Calculated properties

Q: What does HSE06+SOC give for the In₀.₅Al₀.₁₂₅Ga₀.₃₇₅Sb/In₀.₆₂₅Ga₀.₃₇₅Sb interface on In₀.₄₃₇₅Ga₀.₅₆₂₅Sb(001)?
A: The CBO (In₀.₆₂₅Ga₀.₃₇₅Sb − In₀.₅Al₀.₁₂₅Ga₀.₃₇₅Sb) is -0.155 eV, the VBO (In₀.₅Al₀.₁₂₅Ga₀.₃₇₅Sb − In₀.₆₂₅Ga₀.₃₇₅Sb) is -0.092 eV, the calculated Eg(In₀.₅Al₀.₁₂₅Ga₀.₃₇₅Sb) is 0.409 eV and the calculated Eg(In₀.₆₂₅Ga₀.₃₇₅Sb) is 0.161 eV.

Task: estimate the HSE06+SOC result for the In₀.₃₇₅Ga₀.₆₂₅As₀.₁₈₇₅Sb₀.₈₁₂₅/InAs₀.₆₂₅P₀.₀₆₂₅Sb₀.₃₁₂₅ interface on InAs(001).
Answer: CBO (InAs₀.₆₂₅P₀.₀₆₂₅Sb₀.₃₁₂₅ − In₀.₃₇₅Ga₀.₆₂₅As₀.₁₈₇₅Sb₀.₈₁₂₅) -0.503 eV, VBO (In₀.₃₇₅Ga₀.₆₂₅As₀.₁₈₇₅Sb₀.₈₁₂₅ − InAs₀.₆₂₅P₀.₀₆₂₅Sb₀.₃₁₂₅) 0.291 eV, calculated Eg(In₀.₃₇₅Ga₀.₆₂₅As₀.₁₈₇₅Sb₀.₈₁₂₅) 0.279 eV and calculated Eg(InAs₀.₆₂₅P₀.₀₆₂₅Sb₀.₃₁₂₅) 0.067 eV